Computed values

compound & symmetry & functional & result \\
\hline
Si5Ge3 & Cm & GFN1-xTB (tight binding) & unit cell volume 365.6 Å³; number of formula units Z 2 \\
GaYO$_3$ & Pm$\bar{3}$m, No. 221 & BEEF-vdW & unit cell volume 56.77 Å³; number of atoms in the cell 5 \\